Simulation summary

| Crystal | Space group | Method | Result |
|---|---|---|---|
| RhPt6Ag3 | P3m1 | MACE-MPA-0 (machine-learned potential) | unit-cell volume 161.3 Å³; number of formula units Z 1; volume per atom 16.13 Å³ |
| NaAg2Cl3 | I4/mmm | PBEsol | unit-cell volume 247.7 Å³; number of atoms in the cell 12; volume per atom 20.64 Å³ |
| GeSi2N4 | P21/m | MACE-MPA-0+D3(BJ) (machine-learned potential) | unit-cell volume (14 atoms) 154.9 Å³ |
| ZnSiAsP | I212121 | PET-OMAD-S (machine-learned potential) | unit-cell volume (16 atoms) 319.8 Å³ |
| NbMo3N4 | P-3m1 | r²SCAN | unit-cell volume (Z = 1) 81.61 Å³; volume per atom 10.20 Å³ |
| In2Ti2O7 | C2/m | MACE-MPA-0 (machine-learned potential) | unit-cell volume (22 atoms) 312.4 Å³ |
| AlSb | F-43m | TPSS | unit-cell volume (8 atoms) 239.3 Å³ |
| HfPt2 | I4/mmm | r²SCAN | unit-cell volume 103.0 Å³; number of formula units Z 2 |
| VRu3 | P63/mmc | PET-OMat-S (machine-learned potential) | unit-cell volume (Z = 2) 109.7 Å³ |
| NiPdAs6 | C2/m | r²SCAN | unit-cell volume 617.6 Å³; number of atoms in the cell 32 |
| W2FeB2 | Immm | PBEsol | unit-cell volume 101.3 Å³; number of formula units Z 2 |
| Nb2Ir3 | Immm | r²SCAN | unit-cell volume 156.1 Å³; number of formula units Z 2 |
| Lu5C | R-3m | PET-OMAD-S (machine-learned potential) | unit-cell volume (hexagonal axes, 18 atoms) 423.2 Å³ |
| K4Se3S | P3m1 | MS2 | unit-cell volume (8 atoms) 267.0 Å³ |
| Ti2ZnN | Cmcm | SevenNet-l3i5 (machine-learned potential) | unit-cell volume (Z = 4) 205.5 Å³ |
| CrCu8 | I4/mmm | PBEsol | unit-cell volume 209.8 Å³; number of atoms in the cell 18 |
| KTlZn2P2 | P-3m1 | r²SCAN | unit-cell volume 143.1 Å³; number of formula units Z 1; volume per atom 23.85 Å³ |
| Hg5Zn3SSe7 | R3m | vdW-DF-cx | unit-cell volume (hexagonal axes) 1303 Å³; number of formula units Z 3 |
| Ba2LaAs2I | P-3m1 | HSE06 | unit-cell volume (6 atoms) 223.1 Å³ |
| ZnSnO2 | P4mm | PBE+D3(BJ) | unit-cell volume (Z = 1) 67.04 Å³ |
| Ca4Ag3In | R-3m | LDA | unit-cell volume (hexagonal axes) 566.2 Å³; number of formula units Z 3; volume per atom 23.59 Å³ |
| Ti2CuAl5 | Cmmm | PET-MAD-S 1.6 (machine-learned potential) | unit-cell volume (16 atoms) 237.0 Å³ |
| magnesium tin nitride | I-42d | PBEsol | unit-cell volume (Z = 4) 223.1 Å³ |
| Fr2FeSe2 | Ibam | r2SCAN+rVV10 | unit-cell volume 720.2 Å³; number of formula units Z 4 |